DFT results

| Compound | Symmetry | Theory | Formation energy per atom [eV atom⁻¹] |
|---|---|---|---|
| monoclinic GaAlSe3 | Cc, #9 | r2SCAN+rVV10 | -0.84 |